Computed values

| crystal | space group | case | theory | remark | result |
|---|---|---|---|---|---|
| I4/mmm TiAl3(101) on P63/mmc LiNbO2(0001) | - | - | r2SCAN+rVV10 | - | shortest interatomic distance across the interface 2.80 Å; potential step due to the interface dipole 2.90 eV |
| tetragonal SnMg2O4 | #91 | - | DFT (r2SCAN) | - | average Bader charge of Mg 1.75 e; average Bader charge of Sn 2.52 e; average Bader charge of O -1.51 e |
| monoclinic C40H32N2O2 | #5 | - | r2SCAN+rVV10 | - | H–O nearest-neighbor distance 1.01 Å; C–H nearest-neighbor distance 1.08 Å; C–N nearest-neighbor distance 1.32 Å; C–O nearest-neighbor distance 1.35 Å; shortest C–C bond length 1.37 Å |
| tetragonal BeCuO2 | #131 | double counting: following, bands: pbesol, kelvin: 600 | PBEsol+DMFT at 600 K | - | magnetic-ion share of the DMFT DOS at the gap edge where that share is smaller (0 if gapless or if a wide band sets the gap) 38 % |
| monoclinic Ca5SrP4 | #12 | - | r2SCAN+rVV10 | - | electron density-of-states effective mass 1.2 m_e; Nc at 300 K 3.3e+19 cm⁻³; E_CB2 − E_CB1 0.61 eV; mh* 0.76 m_e; hole density-of-states effective mass 1.2 m_e; Nv at 300 K 3.3e+19 cm⁻³ |
| TiCo4Cu | F-43m | on the lattice of TiCo4Pt | DFT (r2SCAN) | doubtful | K0 155 GPa |
| tetragonal SrO2 | #139 | (001) slab, terminated by O over Sr | DFT (r2SCAN) | - | specific surface energy 0.3 J m-2 |
| triclinic La6Sb2AsTe3 | #2 | barium dopant on a lanthanum site (next to 2 As, 1 Sb and 3 Te), 1/18 substitution | DFT-PBEsol | - | DOS within ~0.4 eV of EF 0.424 states/eV per atom |
| trigonal GaInP2 | #156 | under 1 GPa pressure | DFT (LDA) | - | volume per atom 22 Å^3/atom |
| Sn3GeO8 | Immm | -2.4% biaxial strain in the (001) plane | hybrid DFT (HSE06) | - | calculated electronic band gap 3.5 eV |
| orthorhombic Y2TeS2 | #71 | - | AMSET without the carriers' screening of phonons (r2SCAN's bands fitted to HSE06's, with spin-orbit coupling) | - | hole mobility at 600 K (AMSET) 5 cm²/(V s); AMSET power factor S²σ at optimal hole doping at 600 K 4.9 μW/(cm K²); AMSET-predicted Seebeck coefficient α at nh = 10¹⁹ cm⁻³ and T = 600 K 433 μV/K; p-type zT_max at 600 K for an assumed κ_lat 0.26; AMSET hole mobility along the second-best axis at 600 K 3 cm²/(V s); polar optical phonon scattering rate of holes in the pure crystal at 600 K 329.6 per ps |
| tetragonal Au2SrS4 | #88 | T = 300 K | DFT (r2SCAN) | - | 50% thermal conductivity accumulation frequency 34 cm⁻¹; 90% thermal conductivity accumulation frequency 67 cm⁻¹ |